Sc5Ni2PtIn2 (P4/mbm); r2SCAN meta-GGA; electric field gradient Vzz at Ni: -3.58 ×10²¹ V/m²; η of the EFG at Ni: 0.77; absolute value of the nuclear quadrupole coupling constant of nickel: 14.0 MHz; position of the highest-frequency peak in the nickel NQR spectrum: 7.66 MHz; electric field gradient Vzz at In: -5.88 ×10²¹ V/m²; η of the EFG at In: 0.37
CaAlSi (No. 109); r2SCAN meta-GGA; formation energy from the elements: -0.43 eV/atom
amorphous HfO2, Eu on Hf's site; HSE06 hybrid DFT (remark: this method missed its lab check; a learned potential made the glass; only 2 of 5 sites gave a value); std. dev. over sites, vertical level vs. VBM, -1 → 0: 0.02 eV
Bi₂OS₂ (No. 72), +4.5% shear strain between [100] and [001]; GGA-PBEsol; energy relative to the unstrained structure: 3.029 meV atom⁻¹; shear stress: 1.069 GPa
Co₂Ni (No. 141); r2SCAN meta-GGA; Drude plasma energy ħΩ_p: 6.41 eV; Fermi velocity vF (rms): 4.82 ×10⁵ m/s; ρ0λ product: 8.12 ×10⁻¹⁶ Ω m²; lowest Drude plasma frequency: 6.25 eV; Drude plasma energy (maximum over directions): 6.49 eV; best-axis ρλ: 7.58 ×10⁻¹⁶ Ω m²
barium triselenide (BaSe₃) (No. 113), Sb atom occupying a Se lattice site, site 2c at 0 0.5 0.17; HSE06 hybrid DFT; E(+/0) - E_VBM: 0.51 eV; E_CBM - E(+/0): 1.40 eV; E(0/-) - E_VBM: 0.95 eV; E_CBM - E(0/-): 0.96 eV
Ca₃LaCr₂Ti₂O₁₂ (No. 1); HSE06 hybrid DFT; formation energy from the elements: -3.01 eV/atom
TaRu₃Ga₂ (No. 123); r2SCAN meta-GGA; density of states at the Fermi level: 0.29 per eV per atom
SrInI₃ (No. 63); r²SCAN+rVV10; V/N: 41.9 A^3/atom
RaCaBr₄ (No. 13); r²SCAN+rVV10; electron effective mass for density of states calculations: 0.35 m0; conduction-band effective DOS at 300 K: 5.1e+18 per cm³; energy separation to the next conduction band: 0.54 eV; hole effective mass: 3.8 m0; hole density-of-states effective mass: 5.5 m0; valence band effective density of states Nv at 300 K: 3.2e+20 per cm³
Pd₄Sn (No. 43); r2SCAN meta-GGA; CIELAB lightness L*: 81; CIELAB red-green coordinate a*: 0.00; CIE b*: 5; C*ab: 5
Bi (0001) coating on Si₂N₂O (110) (sinoite structure); r²SCAN+rVV10 with HSE06 band edges; electron injection barrier: 4.29 eV
InAsO₃ (No. 62); HSE06 hybrid DFT; computed minimum direct band gap: 3.47 eV; computed band gap including spin-orbit coupling: 3.32 eV
C₁₃H₁₀O₄S₂ (No. 11); r²SCAN+rVV10; formation energy from the elements: -0.22 eV/atom
AgTi₄S₈ (No. 216); r2SCAN meta-GGA; reflectivity at 450 nm: 30 %; reflectivity at 550 nm: 32 %; reflectivity at 633 nm: 37 %; reflectivity at 650 nm: 37 %
ordered W₀.₅Mo₀.₅S₂ (No. 38); r²SCAN+rVV10; in-plane electron effective mass: 0.59 m0; electron effective mass for density of states calculations: 1.7 m0; conduction-band effective DOS at 300 K: 5.4e+19 per cm³; energy separation to the next conduction band: 0.16 eV; hole effective mass: 0.77 m0; mh* (∥ layers): 0.76 m0
2D heterostructure BiOBr/MoTe₂; r²SCAN+rVV10; interlayer binding energy: 13.6 meV/Å^2; interlayer separation: 3.70 Å; interface dipole potential step: -0.0196 eV
3R-tungsten diselenide (No. 160), -0.5% biaxial strain in the (0001) plane; DFT-LDA; energy relative to the unstrained structure: 0.792 meV atom⁻¹; average in-plane normal stress (+ tensile, − compressive): -1.235 GPa
ordered K₀.₈Na₀.₂TaO₃ (No. 25), (110) face; r2SCAN meta-GGA; surface energy γ: 1.15 J m-2
Rb4Th2(P2Se6)3 (P-1), Cl on Se's site, site 2i at 0.27 0.03 0.98; r²SCAN+rVV10 with HSE06 band edges; E(+/-) - E_VBM: 1.13 eV; E_CBM - E(+/-): 1.20 eV
Al₃ScO₆ (No. 148); GGA-PBEsol (remark: doubtful); directionally averaged hole effective mass (harmonic mean): 4.246 m0
germanium monosulfide (GeS) (No. 63); r²SCAN+rVV10 shifted to the HSE06 gap; na(589 nm): 7.73; refractive index n along [010] at λ = 589 nm: 3.94; refractive index along the c axis at 589 nm: 7.05 [measured: GeS (Pnma): refractive index = 3.5 (single crystal, 298 K, zero-frequency limit, electronic part only)]
P4₂/mnm MgF₂ (101) grown on R3̄ CaSnO₃ (0001); r²SCAN+rVV10 with HSE06 band edges; valence band offset (MgF₂ relative to CaSnO₃): -2.77 eV; conduction band offset (MgF₂ relative to CaSnO₃): 2.06 eV
TiRu4 (I4/m); GGA-PBEsol; wavenumber of the lowest-lying optical phonon at the Brillouin zone centre (negative if imaginary): 120.0 cm⁻¹; e-ph resistivity at 300 K (I ∥ ab): 39.66 μΩ·cm; c-axis resistivity due to electron-phonon scattering at 300 K: 32.53 μΩ·cm; e-ph coupling constant: 1.060; electron mean free path at 300 K: 2.259 nm